DFT results

formula	symmetry	case	method	third- to second-order force ratio F_3/F_2 in percent at classical thermal displacements	Γ_4ph as a percentage of Γ_total for heat-carrying phonons	percentage contribution of tunneling to thermal conductivity
hauerite (MnS₂)	Pa3̄	at 600 K	DFT (r2SCAN)	30	10	13